| Crystal | Space group | Method | Result |
|---|---|---|---|
| Mn$_{2}$O$_{13}$P$_{4}$ | #20 | r2SCAN+U shifted to the HSE06 gap | refractive index at 589 nm (along a) 1.65; refractive index at 589 nm (along b) 1.82; refractive index at 589 nm (along c) 1.84 |
| Ga$_{2}$SiTe | #122 | PBEsol | elastic constant C33 88.88 GPa; elastic constant C44 39.49 GPa; Poisson's ratio (Hill average) 0.266; longitudinal speed of sound in a polycrystal 4.561 km/s; transverse speed of sound in a polycrystal 2.575 km/s; elastic Debye temperature 288.5 K |